| crystal | symmetry | case | functional | remark | result | measured |
|---|---|---|---|---|---|---|
| NaMgPuCl₆ | P3̄1c | - | r2SCAN+rVV10 | - | m(Pu) 4.71 Bohr magnetons | - |
| NiCo₂IrSe₈ | P2/m | - | r²SCAN | - | number of 3d electrons per nickel atom in filled states 8.6; normalized first moment of the occupied Ni 3d projected density of states about EF -2.75 eV; number of 3d electrons per cobalt atom in filled states 7.8; normalized first moment of the occupied Co 3d projected density of states about EF -1.90 eV; number of 5d electrons per iridium atom in filled states 7.7; normalized first moment of the occupied Ir 5d projected density of states about EF -3.59 eV | - |
| LaNiIr2Al4 | R-3m | - | r²SCAN | - | number of 5d electrons per iridium atom in filled states 8.2; normalized first moment of the occupied Ir 5d projected density of states about EF -3.33 eV; number of 3p electrons per aluminum atom in filled states 2.1; normalized first moment of the occupied Al 3p projected density of states about EF -4.00 eV | - |
| tetragonal Sr₄As₂O(001) on a cubic CaO(100) substrate | - | - | r2SCAN+rVV10 with HSE06 band edges | - | hole barrier from Sr₄As₂O into CaO 2.61 eV; electron barrier from CaO into Sr₄As₂O -0.953 eV | - |
| SnSe | I4mm | - | r2SCAN+rVV10 shifted to the HSE06 gap | - | no(589 nm) 5.24; refractive index for 589 nm light polarised parallel to the c-axis 5.19 | SnSe (Pnma): refractive index 3.8 (at 589 nm) |
| KAmAsS4 | P21/m | - | r2SCAN+rVV10 | - | nearest-neighbour bond length d(As–S) 2.17 Å; nearest-neighbour bond length d(Am–S) 2.92 Å; nearest-neighbour bond length d(K–S) 3.20 Å | - |
| WNi₂(001) surface | Immm | without spin polarization | r²SCAN | - | work function 5.21 eV | - |
| CsPrS2 | R-3m | interstitial Cs | DD-RSH-CAM | 4f levels left out | charge-state transition level (0/+1) referenced to the VBM 3.67 eV; charge-state transition level (0/+1) under the CBM 0.04 eV | - |
| LiYSe₂ | R3̄m | - | r2SCAN+SOC | - | 900 K intrinsic carrier concentration 1e+15 cm^-3 | - |
| PbHg₂MgTe₄ | I4̄ | - | r²SCAN | - | average high-frequency dielectric constant 8.895; n_avg (long-wavelength limit, mean over directions) 2.982 | - |
| wolframite-type MnMoO₄(001) surface | - | top layer O, then O | r2SCAN+U | - | mean tensile surface stress (τ11 + τ22)/2 -0.3 N/m | - |
| Cd3MnCl8 | R-3m | - | r2SCAN+U+rVV10 | - | m* of holes parallel to the (001) plane 2.5 m0; hole effective mass along the c axis 2.6 m0 | - |